Computed values

crystal & space group & functional & nearest neighbours (Ba–In) [Å] & nearest neighbours (Ba–Zn) [Å] \\
\hline
Ba$_{2}$ZnIn & Fm-3m & DFT (r2SCAN) & 3.63 & 3.63 \\